{"formula": "SrTcO3", "sg": "C2/m", "xc": "r2SCAN meta-GGA", "shortest interatomic contact [Å]": 1.827}